Calculated properties

| compound | space group | functional | remark | net magnetic moment [μB per formula unit] |
|---|---|---|---|---|
| monoclinic ZnZrTe<sub>3</sub> | C2/m, No. 12 | r²SCAN+rVV10 | - | 0.00 |
| orthorhombic MnPd<sub>6</sub>Cu<sub>5</sub> | Cmmm, No. 65 | DFT-r2SCAN | - | 0.00 |
| orthorhombic SnSe | Cmcm, No. 63 | HSEsol | - | 0.00 |
| tetragonal LaRuGeF | P4/nmm, No. 129 | DFT-r2SCAN | - | 0.00 |
| MnGeSe3 | R3 | DFT-PBE | not the ground state | 0.01 |
| cubic AlN | Pa-3, No. 205 | DFT-r2SCAN | - | 0.00 |
| tetragonal Fe<sub>4</sub>CoPt<sub>2</sub>Ga | P4/mmm, No. 123 | DFT-r2SCAN | - | 14.02 |
| monoclinic CoOs<sub>3</sub>As<sub>8</sub> | P2/m, No. 10 | DFT-r2SCAN | - | 0.00 |
| Cd3SnP2S2 | P-4m2 | r²SCAN+rVV10 | - | 0.00 |
| cubic TiCl<sub>2</sub> | Fd-3m, No. 227 | r²SCAN+U+rVV10 | - | 0.00 |
| tetragonal Zn<sub>2</sub>GaMo<sub>3</sub>O<sub>8</sub> | P4<sub>3</sub>2<sub>1</sub>2, No. 96 | r²SCAN+U | - | 0.00 |
| SrOsFeO6 | P-31m | DFT-HSE06 | not the ground state | 2.86 |
| monoclinic Fe<sub>3</sub>Ru<sub>5</sub> | P2/m, No. 10 | DFT-PBEsol | - | 0.00 |
| CoCu | P63/mmc | BLYP | another spin order may be lower | 1.57 |
| Ga5V5O20·H2O | P1 | DFT-r2SCAN | - | 0.00 |
| tetragonal Ti<sub>2</sub>CoCu | I4/mmm, No. 139 | LDA (VWN) | - | 0.00 |
| tetragonal CsSr<sub>2</sub>Cr<sub>2</sub>F<sub>11</sub> | I4/mmm, No. 139 | r²SCAN+U | - | 0.00 |
| monoclinic ZnCo<sub>3</sub>(P<sub>2</sub>O<sub>7</sub>)<sub>2</sub> | P2<sub>1</sub>/c, No. 14 | r²SCAN+U | - | 0.00 |
| sulvanite-type Cu<sub>3</sub>VTe<sub>4</sub> | - | r²SCAN+rVV10 | - | 0.00 |
| monoclinic RhSb<sub>2</sub> | P2<sub>1</sub>/c, No. 14 | DFT-r2SCAN | - | 0.00 |
| monoclinic MgBe<sub>4</sub>TeSe<sub>4</sub> | P2<sub>1</sub>, No. 4 | HSEsol | - | 0.00 |
| MgIrH2 | P4/mmm | DFT-PBEsol | - | 0.00 |
| cubic CrGa | Pm-3m, No. 221 | MS0 | - | 0.00 |
| rhombohedral Ta<sub>4</sub>Nb<sub>2</sub>Ni<sub>7</sub> | R-3m, No. 166 | DFT-PBE | - | 0.00 |